Crystal  Symmetry  Method  E_f [eV per atom]
NiCu4P2  No. 63  r²SCAN+rVV10  -0.17